Simulation summary

crystal  space group  case  theory  remark  result
paracelsian (Al$_{2}$BaSi$_{2}$O$_{8}$)  -  free holes  HSE06 + SOC  The holes are so heavy that they may hop rather than move in bands, which the calculation assumes  Seebeck coefficient at 300 K (doping 1e+18 per cm³) 775 μV/K; Seebeck coefficient at 300 K (doping 1e+19 per cm³) 577 μV/K; Seebeck coefficient at 300 K (doping 1e+20 per cm³) 378 μV/K; Seebeck coefficient at 300 K (doping 1e+21 per cm³) 179 μV/K
ZnMg$_{3}$O$_{4}$  Pmmm, #47  free holes  HSE06 + SOC  -  Seebeck coefficient at 300 K (doping 1e+18 per cm³) 630 μV/K; Seebeck coefficient at 300 K (doping 1e+19 per cm³) 432 μV/K; Seebeck coefficient at 300 K (doping 1e+20 per cm³) 241 μV/K; Seebeck coefficient at 300 K (doping 1e+21 per cm³) 91 μV/K
ZnBeSi$_{2}$As$_{4}$  I$\bar{4}$, #82  conduction electrons  HSE06 + SOC  -  Seebeck coefficient at 300 K (doping 1e+18 per cm³) -499 μV/K; Seebeck coefficient at 300 K (doping 1e+19 per cm³) -303 μV/K; Seebeck coefficient at 300 K (doping 1e+20 per cm³) -127 μV/K; Seebeck coefficient at 300 K (doping 1e+21 per cm³) -37 μV/K
Ru$_{3}$Nb$_{2}$Si$_{2}$  R3m, #160  conduction electrons  HSE06 + SOC  -  Seebeck coefficient at 300 K (doping 1e+18 per cm³) -434 μV/K; Seebeck coefficient at 300 K (doping 1e+19 per cm³) -242 μV/K; Seebeck coefficient at 300 K (doping 1e+20 per cm³) -87 μV/K; Seebeck coefficient at 300 K (doping 1e+21 per cm³) -22 μV/K
antifluorite PtK$_{2}$Cl$_{6}$  Fm$\bar{3}$m, #225  conduction electrons  HSE06 + SOC  -  Seebeck coefficient at 300 K (doping 1e+18 per cm³) -528 μV/K; Seebeck coefficient at 300 K (doping 1e+19 per cm³) -332 μV/K; Seebeck coefficient at 300 K (doping 1e+20 per cm³) -150 μV/K; Seebeck coefficient at 300 K (doping 1e+21 per cm³) -40 μV/K
LaYO2Te  I4mm  electrons  HSE06 + SOC  -  Seebeck coefficient at 300 K (doping 1e+18 per cm³) -676 μV/K; Seebeck coefficient at 300 K (doping 1e+19 per cm³) -478 μV/K; Seebeck coefficient at 300 K (doping 1e+20 per cm³) -278 μV/K; Seebeck coefficient at 300 K (doping 1e+21 per cm³) -80 μV/K
Ti$_{3}$O$_{3}$N$_{2}$  Cm, #8  conduction electrons  HSE06 + SOC  -  Seebeck coefficient at 300 K (doping 1e+18 per cm³) -560 μV/K; Seebeck coefficient at 300 K (doping 1e+19 per cm³) -363 μV/K; Seebeck coefficient at 300 K (doping 1e+20 per cm³) -179 μV/K; Seebeck coefficient at 300 K (doping 1e+21 per cm³) -48 μV/K
AuNa$_{3}$O$_{2}$  P4$_{2}$/mnm, #136  free holes  r2SCAN + SOC  The holes are so heavy that they may hop rather than move in bands, which the calculation assumes  Seebeck coefficient at 300 K (doping 1e+18 per cm³) 699 μV/K; Seebeck coefficient at 300 K (doping 1e+19 per cm³) 501 μV/K; Seebeck coefficient at 300 K (doping 1e+20 per cm³) 304 μV/K; Seebeck coefficient at 300 K (doping 1e+21 per cm³) 121 μV/K
MgTe  R3m, #160  conduction electrons  HSE06 + SOC  -  Seebeck coefficient at 300 K (doping 1e+18 per cm³) -278 μV/K; Seebeck coefficient at 300 K (doping 1e+19 per cm³) -109 μV/K
GaAlSbAs  R3m  electrons  HSE06 + SOC  -  Seebeck coefficient at 300 K (doping 1e+18 per cm³) -113 μV/K; Seebeck coefficient at 300 K (doping 1e+19 per cm³) -49 μV/K
SnPO$_{3}$F  P2$_{1}$/c, #14  free holes  r2SCAN + SOC  -  Seebeck coefficient at 300 K (doping 1e+18 per cm³) 566 μV/K; Seebeck coefficient at 300 K (doping 1e+19 per cm³) 369 μV/K; Seebeck coefficient at 300 K (doping 1e+20 per cm³) 186 μV/K; Seebeck coefficient at 300 K (doping 1e+21 per cm³) 64 μV/K
TiHfO$_{4}$  P1, #1  free holes  HSE06 + SOC  -  Seebeck coefficient at 300 K (doping 1e+18 per cm³) 695 μV/K; Seebeck coefficient at 300 K (doping 1e+19 per cm³) 497 μV/K; Seebeck coefficient at 300 K (doping 1e+20 per cm³) 302 μV/K; Seebeck coefficient at 300 K (doping 1e+21 per cm³) 130 μV/K